DFT results

r2SCAN run on YMn₇O₁₂ [Im-3] finished: theoretical density = 5.45 g cm⁻³, atomisation energy per atom = 5.34 eV atom⁻¹, total density of states (TDOS) at EF = 0.161 per eV per atom
r2SCAN run on K₂Pb₂S₃ [P2/c] finished: theoretical density = 4.16 g cm⁻³, E_hull (compound itself excluded from the hull) = 32 meV per atom, atomisation energy per atom = 3.26 eV atom⁻¹
r2SCAN run on Mg₄NiRh [I422] finished: theoretical density = 4.07 g cm⁻³, E_hull (compound itself excluded from the hull) = 14 meV per atom, atomisation energy per atom = 3.08 eV atom⁻¹, total density of states (TDOS) at EF = 0.37 per eV per atom
r2SCAN run on Sr₃(AsO₄)₂ (strontium arsenate) [R-3m] finished: theoretical density = 4.96 g cm⁻³, E_hull (compound itself excluded from the hull) = -162 meV per atom, atomisation energy per atom = 5.12 eV atom⁻¹
r2SCAN+rVV10 run on RbHfO₂F [Pmma] finished: theoretical density = 7.18 g cm⁻³, E_hull (compound itself excluded from the hull) = 56 meV per atom, atomisation energy per atom = 6.26 eV atom⁻¹
r2SCAN run on B2TeO6 [P21/c] finished: theoretical density = 4.73 g cm⁻³, atomisation energy per atom = 5.12 eV atom⁻¹
r2SCAN+U run on LiVOF₃ [P2₁] finished: theoretical density = 3.12 g cm⁻³
r2SCAN+rVV10 run on Sn₂SeCl₂ [P-3m1] finished: theoretical density = 4.54 g cm⁻³, E_hull (compound itself excluded from the hull) = 93 meV per atom, atomisation energy per atom = 3.28 eV atom⁻¹
r2SCAN run on Sr₂GeSiC₆ [P-6m2] finished: theoretical density = 3.84 g cm⁻³, E_hull (compound itself excluded from the hull) = 44 meV per atom, atomisation energy per atom = 6.00 eV atom⁻¹, total density of states (TDOS) at EF = 0.28 per eV per atom
r2SCAN run on Dy₂Pd₃PbBi [R3m] finished: theoretical density = 11.36 g cm⁻³, E_hull (compound itself excluded from the hull) = 53 meV per atom, total density of states (TDOS) at EF = 0.39 per eV per atom
PBEsol run on AuCu3-type YIn₃, biaxial ε∥ = -1.5%, (001) plane finished: theoretical density = 7.715 g cm⁻³, mean nearest-neighbour distance = 3.180 Å, minimum first-shell distance around In = 3.180 Å, maximum distance from In to its first-shell neighbors = 3.221 Å, (001) out-of-plane strain = 1.023 %
r2SCAN run on CaNi₂Si₂ [I4/mmm] finished: theoretical density = 4.69 g cm⁻³, E_hull (compound itself excluded from the hull) = -44 meV per atom, atomisation energy per atom = 4.80 eV atom⁻¹, total density of states (TDOS) at EF = 0.54 per eV per atom
r2SCAN run on VMoCo₂ [Fm-3m] finished: theoretical density = 8.58 g cm⁻³, atomisation energy per atom = 4.93 eV atom⁻¹, total density of states (TDOS) at EF = 0.812 per eV per atom
r2SCAN run on CaRhGe [P4/nmm] finished: theoretical density = 5.91 g cm⁻³, E_hull (compound itself excluded from the hull) = 13 meV per atom, atomisation energy per atom = 4.62 eV atom⁻¹, total density of states (TDOS) at EF = 0.48 per eV per atom
r2SCAN run on TiCoB [Pmma] finished: theoretical density = 6.35 g cm⁻³, E_hull (compound itself excluded from the hull) = 5 meV per atom, atomisation energy per atom = 5.89 eV atom⁻¹, total density of states (TDOS) at EF = 0.38 per eV per atom
PBE run on Pu3B2 [Amm2] finished: theoretical density = 15.35 g cm⁻³, E_hull (compound itself excluded from the hull) = 61 meV per atom, atomisation energy per atom = 4.71 eV atom⁻¹, total density of states (TDOS) at EF = 2.13 per eV per atom
r2SCAN run on LiTa(BO₃)₂ [R-3] finished: theoretical density = 5.15 g cm⁻³, E_hull (compound itself excluded from the hull) = 61 meV per atom, atomisation energy per atom = 6.62 eV atom⁻¹
PBE run on LaTe2 [Pnma] finished: theoretical density = 6.72 g cm⁻³, E_hull (compound itself excluded from the hull) = 129 meV per atom, atomisation energy per atom = 4.29 eV atom⁻¹, total density of states (TDOS) at EF = 0.98 per eV per atom; vs measured: LaTe2 (Fe2As structure, P4/nmm): density = 6.82 g/cm³
r2SCAN run on alpha-manganese sulfide finished: theoretical density = 4.18 g cm⁻³, E_hull (compound itself excluded from the hull) = 45 meV per atom, atomisation energy per atom = 4.17 eV atom⁻¹; vs measured: density = 4.05 g/cm³ (alabandite, given as specific gravity, natural mineral), cohesive energy = 773.7 kJ/mol (enthalpy of atomisation at 298 K)
PBE+U run on MnFeO(AsO₄) [C2/c] finished: theoretical density = 4.31 g cm⁻³
r2SCAN+rVV10 run on KCu₈Se₈ [Cmmm] finished: theoretical density = 5.50 g cm⁻³, atomisation energy per atom = 3.54 eV atom⁻¹, total density of states (TDOS) at EF = 0.608 per eV per atom
r2SCAN+D4 run on CPNCl₂ [P2₁] finished: theoretical density = 1.78 g cm⁻³
r2SCAN+rVV10 run on CsCrCl3 [Pbcn] finished: theoretical density = 3.54 g cm⁻³, E_hull (compound itself excluded from the hull) = -9 meV per atom, atomisation energy per atom = 3.58 eV atom⁻¹
r2SCAN run on elpasolite-type Rb₂NaAlF₆ finished: theoretical density = 3.93 g cm⁻³, atomisation energy per atom = 4.60 eV atom⁻¹